Ca2TiVO6 (#14) by HSE → max abs(m) in V atomic spheres 0.78 Bohr magnetons
Y5C (#166), ε_[1-100] = +2.4%, uniaxial by r²SCAN → density of states within about 0.2 eV of the Fermi energy 1.170 states/eV per atom, energy relative to the unstrained structure 4.150 meV atom⁻¹, uniaxial tensile stress (negative in compression) 1.931 GPa
Al4C2SSe (I-4) by GGA-PBEsol → formation energy from the elements -0.48 eV/atom
BaSrB2Se5 (#1), fixed BaSrB2S5 cell by GGA-PBEsol → lowest q = 0 optical phonon frequency ν_opt (minus sign if imaginary) 41.02 1/cm, ε_∞ (isotropic average) 5.895, n_avg (long-wavelength limit, mean over directions) 2.428
amorphous Ta23.7Hf4.2Al1.8O70.3 by r2SCAN+rVV10 (remark: a learned potential made the glass) → average BEC of Al 3.27 e, average BEC of Hf 5.32 e, average BEC of O -2.37 e, average BEC of Ta 5.88 e
Nb6SbTe (#200) by r²SCAN → wavelength of the reflectance dip 440 nm, reflectance R(λ_dip) 56 %
C28H30MnN6O8S2 (#2) by r2SCAN+rVV10 → electron effective mass 6.70 m0
CaAl2Sb2O7 (#148), temperature: 900, bands: hse06, carriers: electrons, doping: 19 by strained cells' levels (r2SCAN, without spin-orbit coupling) → CBM deformation potential E_def 2.9 eV